First-principles data

crystal, symmetry, functional, result
TaMoCrC, #129, r2SCAN, unit cell volume (16 atoms) 208.2 Å³
FeCoP5S, #12, r2SCAN, unit cell volume (32 atoms) 457.0 Å³
ScIr2Al, #123, r2SCAN, unit cell volume (4 atoms) 59.60 Å³
Sc2Ir3Si2, #55, r2SCAN, unit cell volume (14 atoms) 219.1 Å³
Zr3Ga2, #127, PET-MAD-S 1.6 (machine-learned potential), volume of the unit cell (10 atoms) 199.9 Å³
CdTa2O6, C2/m, r2SCAN, unit cell volume 240.1 Å³; number of formula units Z 2; volume per atom 13.34 Å³
Ag2CdGeS4, Pmn21, HSE06+D3, unit-cell volume 355.0 Å³; number of atoms in the cell 16
Ga5AlP2Sb4, P3m1, PBEsol, unit-cell volume 308.9 Å³; number of formula units Z 1
Na, P63/mmc, PBE, cell volume 74.98 Å³; number of atoms in the cell 2
InVNAs, #156, PET-OMat-S (machine-learned potential), volume of the conventional unit cell 71.97 Å³; number of atoms in the cell 4; volume per atom 17.99 Å³
SrLaInO4, I4mm, PBEsol, unit-cell volume 211.3 Å³; number of formula units Z 2; volume per atom 15.09 Å³
K2HgNpO6, C2/m, r2SCAN, volume of the conventional unit cell 312.8 Å³; number of formula units Z 2
LaCuSe3, #167, PBEsol, "unit cell volume (hexagonal axes, 30 atoms) 645.5 Å³"
lithium hexafluoroplatinate(IV), #136, PET-MAD-S 1.6 (machine-learned potential), cell volume (Z = 2) 195.5 Å³
ZrV2N3, R32, PBEsol, "unit cell volume (hexagonal axes, 36 atoms) 340.9 Å³"
Ti4NbTe8, #8, r²SCAN+rVV10, unit cell volume 672.4 Å³; number of atoms in the cell 26